Calculated properties

carbon ditelluride in No. 205 was studied in rVV10, where its cell volume V equals 419.7 Å³, its number of atoms in the cell equals 12 and its volume per atom equals 34.97 Å³.

Ca2SnSiTe6 in No. 2 was studied in r2SCAN, where its unit cell volume equals 2798 Å³ and its number of formula units Z equals 8.